Simulation summary

Q: What does OFR2 give for NbNi2Si2 (I4/mmm) (on the lattice of ZrNi2Si2)?
A: The mean density of states in a window of roughly ±0.2 eV centred on E_F is 0.567 states/eV per atom.

Task: estimate the r²SCAN shifted to the HSE06 gap result for monoclinic LiAgPdF₅ (No. 15).
Answer: n_∞ 1.84, high-frequency dielectric constant 3.37, refractive index at 589 nm 2.01, long-wavelength Δn 0.362, birefringence value (Δn) at λ = 589 nm 0.637 and photon energy at which the direct absorption coefficient reaches 1 μm⁻¹ 2.70 eV

Task: estimate the r2SCAN result for the (112) surface plane of tetragonal YMn₂GaGe (No. 107).
Answer: surface energy per unit area 1.32 J/m²

Q: What does HSE06 give for Al-site La in amorphous aluminum-silicon-oxygen (25 at.% Al, 12.5 at.% Si and 62.5 at.% O) (mean over sites) (remark: this method missed its lab check; a learned potential made the glass; HSE06 spreads holes too much in silica; only 1 of 6 sites gave a value)?
A: The E_t − E_V, vertical transition -1 → 0 is 2.82 eV and the vertical (Franck–Condon) -1 → 0 transition level below the CBM is 2.75 eV.

Task: estimate the r2SCAN result for Sc2MgN (Cmcm).
Answer: lightness in the CIE L*a*b* color space 74, CIE 1976 a* coordinate 4, b* 3 and chroma C* 5

Q: What does r²SCAN shifted to the HSE06 gap give for monoclinic TbYSi₂O₇ (No. 5) (remark: 4f levels left out)?
A: The photon energy at which the direct absorption coefficient reaches 1 μm⁻¹ is 7.23 eV, the calculated blueshift of the absorption onset from the bandgap is 0.69 eV, the photon energy at which the direct absorption coefficient reaches 10 μm⁻¹ is 7.63 eV, the direct contribution to the absorption coefficient at 589 nm is 0.00 per μm and the limiting efficiency of a 0.5-micrometre-thick solar cell based on the direct absorption spectrum is 0.0 %.

Task: estimate the PBEsol result for MgCdPtO4 (Imma).
Answer: conduction-band effective mass 0.46 m_0

Task: estimate the r²SCAN+rVV10 shifted to the HSE06 gap result for orthorhombic Cs₂LiGeBr₅ (No. 36).
Answer: photon energy at which the direct absorption coefficient reaches 1 μm⁻¹ 3.65 eV, calculated blueshift of the absorption onset from the bandgap 0.33 eV, photon energy at which the direct absorption coefficient reaches 10 μm⁻¹ 4.45 eV, direct contribution to the absorption coefficient at 589 nm 0.00 per μm and limiting efficiency of a 0.5-micrometre-thick solar cell based on the direct absorption spectrum 0.6 %

Q: What does optB88-vdW give for a neutral Hf-on-Ti antisite defect in tetragonal HfTi₂Zn₃ (No. 123) (24-atom cell, from the pure elements) (remark: doubtful: it includes the strain energy of another functional's geometry)?
A: The defect formation enthalpy ΔH_f is 0.11 eV.

Q: What does r²SCAN+U give for tetragonal CaMg₁₄CoO₁₆ (No. 123)?
A: The pressure coefficient of the band gap dE_g/dP is -5.1 meV/GPa, the calculated volume deformation potential of the band gap a_V is 0.83 eV, the normalized volume derivative of the magnetic moment, (V/M)(dM/dV) is 0.03 and the B is 162 GPa.

Task: estimate the r2SCAN result for orthorhombic Tb₂Mg₃Ni₂ (No. 65).
Answer: PDOS(E_F) of terbium 5d orbitals per eV per atom of Tb 0.88 and PDOS(E_F) of nickel 3d orbitals per eV per atom of Ni 0.48

Q: What does HSE06 give for K-site Ba in monoclinic K₂(OH)Br (No. 11) (site 2e at 0.21 0.25 0.97)?
A: The (0/+) donor level above the valence band is 4.99 eV and the (0/+) donor level below the conduction band is 0.18 eV.

Q: What does Boltzmann equation in r²SCAN+rVV10 give for Cu2CdSnTe3Se (Cm)?
A: The Wigner coherence term as a fraction of the total lattice thermal conductivity at 300 K (r2SCAN, Boltzmann transport) is 2.12 %, the κ_L,max/κ_L,min (r2SCAN+vdW, 300 K) is 1.22, the lattice thermal conductivity along the least conductive direction at 300 K (dispersion-corrected r2SCAN) is 3.71 W m-1 K-1, the mean phonon Γ/ω (r2SCAN+vdW, 300 K) is 2.3 % and the κ_l,avg (300 K, phonon BTE, r2SCAN) is 4.22 W m-1 K-1.

Task: estimate the r²SCAN+rVV10 with HSE06 band edges result for Mg-site Li in tetragonal ordered Mg₀.₅Zn₀.₅Se (No. 122) (remark: further charges may be stable).
Answer: unpaired-spin count for q = 0 1 and unpaired-spin count for q = -1 0.00

Task: estimate the r2SCAN result for CuAlO(AsO4) (P21/c) (at 600 K).
Answer: κ_L 3.4 W m-1 K-1, k_L (no isotope scattering) 3.4 W m-1 K-1, lattice thermal conductivity κ_L for 100 nm grains 2.6 W m-1 K-1, lattice thermal diffusivity 1.2 mm²/s, isochoric volumetric heat capacity 2.85 MJ/(m³ K) and heat-capacity-weighted anharmonic linewidth-to-frequency ratio in percent 3.3

Task: estimate the r²SCAN+rVV10 result for PtS2 (P-3m1).
Answer: largest eigenvalue of κ_lat (r2SCAN, phonon BTE, T = 300 K) 126.77 W m-1 K-1

Task: estimate the r²SCAN shifted to the HSE06 gap with spin–orbit coupling result for rhombohedral LiBi(CO₃)₂ (No. 148).
Answer: n_∞ 1.96, high-frequency dielectric constant 3.84, refractive index at 589 nm 2.02, long-wavelength Δn 0.247, birefringence value (Δn) at λ = 589 nm 0.271 and Abbe's number 21

Task: estimate the r2SCAN result for monoclinic Na₄CuAuP₂ (No. 12).
Answer: formation energy relative to the convex hull 0.0 meV atom⁻¹, energy of cohesion 2.83 eV atom⁻¹, mass density 4.26 g/cc and formation energy with SOC -0.533 eV atom⁻¹

Q: What does HSE06 give for monoclinic CuTaO₃ (No. 12)?
A: The 300 K lattice thermal conductivity (LTC) along a from the Peierls–Boltzmann equation using HSE06 is 4.54 W m-1 K-1, the HSE06 phonon thermal conductivity in the b direction at 300 K from Boltzmann transport theory is 3.53 W m-1 K-1, the κ_L along c at 300 K (HSE06, phonon BTE) is 4.74 W m-1 K-1, the cutoff MFP giving half of the total lattice thermal conductivity at 300 K by the BTE with the HSE06 hybrid functional is 67.6 nm, the direction-averaged LTC in the isotopically pure limit at 300 K (phonon BTE at the HSE06 level) is 4.34 W m-1 K-1 and the HSE06-BTE ratio of four-phonon to total scattering for heat-conducting modes at T = 300 K is 11.7 %.

Task: estimate the r2SCAN result for tetragonal Mg₂AgGe (No. 123).
Answer: number of electrons in occupied 4d states per Ag atom 9.9, occupied Ag 4d band center relative to the Fermi level -5.54 eV, number of electrons in occupied 4s states per Ge atom 1.8, occupied Ge 4s band center relative to the Fermi level -8.34 eV, number of electrons in occupied 4p states per Ge atom 3.6 and occupied Ge 4p band center relative to the Fermi level -3.07 eV

Q: What does r²SCAN+rVV10 with HSE06 band edges give for Mg on Al's site in Al4SnSe7 (Pc) (site 2a at 0.5 0.07 0.0)?
A: The unpaired-spin count for q = +1 is 0.00, the unpaired-spin count for q = 0 is 1 and the unpaired-spin count for q = -1 is 0.00.

Task: estimate the HSE06 result for the (112̄0) surface plane of hexagonal iridium monoboride (IrB) (No. 187) (7.5 Å film).
Answer: work function φ 5.45 eV

Q: What does r2SCAN give for cubic Y₄RhAl₁₂ (No. 229)?
A: The PDOS(E_F) of yttrium 4d orbitals per eV per atom of Y is 0.39, the PDOS(E_F) of rhodium 4d orbitals per eV per atom of Rh is 0.17 and the PDOS(E_F) of aluminum 3p orbitals per eV per atom of Al is 0.17.

Task: estimate the r²SCAN+U result for triclinic AgMnF₆ (No. 2).
Answer: elastic tensor component C45 3.9 GPa, elastic tensor component C46 10.2 GPa and elastic tensor component C56 13.1 GPa